Computed values

1. tetragonal YSi2 (101) on a hexagonal Si3N4 (10-10) substrate: r2SCAN+rVV10 with HSE06 band edges (remark: this method failed a lab check: a barrier's change between two metals on one substrate) barrier height ΦBn 3.70 eV, barrier height ΦBp 2.10 eV
2. BiSb (R3m): r2SCAN+rVV10 (remark: without spin-orbit coupling) calculated E_gap 0.00 eV